DFT results

AsCdGeP (I212121, No. 24) was studied in DFT-r2SCAN, where its isochoric specific heat at 298 K equals 0.315 J/(g K).